Calculated properties

crystal; space group; case; functional; remark; result
lithium zinc nitride (Li4ZnN2); R-3m, rhombohedral; neutral N vacancy (V_{N}), calculated in a cell of 28 atoms; DD-PBE0; doubtful; "net spin moment of the cell 0.250 μB; largest spin moment on one atom 0.010 μB"
calcium magnesium titanium oxide (CaMg2Ti2O7); Imm2, orthorhombic; neutral O vacancy (V_{O}) (site 4 of 4), calculated in a cell of 24 atoms; HLE16; -; "net spin moment of the cell 2.001 μB; largest spin moment on one atom 0.784 μB"
intermetallic CrIr2Rh; P4/mmm, tetragonal; neutral Rh vacancy (V_{Rh}), calculated in a cell of 32 atoms; PBEsol; doubtful; net spin moment of the cell 9.533 μB
monoclinic Lu2O3; -; P substitutional on O (P_{O}) (site 2 of 5), 1 out of 18; PBEsol+D3; -; "net spin moment of the cell 1 μB; largest spin moment on one atom 0.429 μB"
strontium hafnium oxide (SrHfO3); Pnma, orthorhombic; K substitutional on Sr (K_{Sr}), 1 out of 8; AM05; doubtful; "net spin moment of the cell 0.056 μB; largest spin moment on one atom 0.005 μB"
Zn5MgS3Se3; Cm, monoclinic; P substitutional on S (P_{S}) (next to 2 Mg and 2 Zn), P doping level: 11.1%; r2SCAN50; -; "net spin moment of the cell 1 μB; largest spin moment on one atom 0.318 μB"
lutetium oxide (LuO2); C2/m, monoclinic; P substitutional on O (P_{O}) (next to 1 O), 1 out of 16; PBEsol; -; "net spin moment of the cell 1 μB; largest spin moment on one atom 0.146 μB"
NiRbC2N2Br; I4/mmm, tetragonal; neutral Rb vacancy (V_{Rb}), calculated in a cell of 28 atoms; LDA+U; -; "net spin moment of the cell 3.001 μB; largest spin moment on one atom 1.653 μB"